DFT results

[PBEsol+D3] ordered AlSe0.5S0.5 (R3m, #160), nanosheet, layer count 1: cleavage energy = 0.31 J/m2
[r²SCAN] Na4Pt7Tl2 (R-3m, #166), spin-paired calculation: density = 12.89 g/cm³, cohesive energy = 4.00 eV/atom, states at Fermi level = 0.56 per eV per atom